Ta8Rh (I4/mmm)
functional: r2SCAN meta-GGA
phonon cutoff energy: 24 meV

Fe3Al2Si4 (Cmcm)
functional: r2SCAN meta-GGA
phonon cutoff energy: 62 meV

δ-YH2 (Fm-3m)
functional: r2SCAN meta-GGA
phonon cutoff energy: 140 meV

D011 nickel trialuminide
functional: r2SCAN meta-GGA
phonon cutoff energy: 52 meV

Zr6ON (R32, No. 155)
functional: r2SCAN meta-GGA
phonon cutoff energy: 62 meV

ScOsGe (P-62m)
functional: r2SCAN meta-GGA
phonon cutoff energy: 42 meV

YZnSn (P63/mmc)
functional: PBEsol + SOC
phonon cutoff energy: 27 meV

ScMgPd2 (P4/mmm, No. 123)
functional: r2SCAN meta-GGA
phonon cutoff energy: 38 meV

mitrofanovite Pt3Te4
functional: PBEsol + SOC
phonon cutoff energy: 23 meV

Ca2Rh2Al (Immm, No. 71)
functional: r2SCAN meta-GGA
phonon cutoff energy: 46 meV

half-Heusler ZrRuSb
functional: r2SCAN meta-GGA
phonon cutoff energy: 26 meV

TiTaC2 (P4/mmm, No. 123)
functional: r2SCAN meta-GGA
phonon cutoff energy: 98 meV

Ti4C3N (R-3m)
functional: r2SCAN meta-GGA
phonon cutoff energy: 92 meV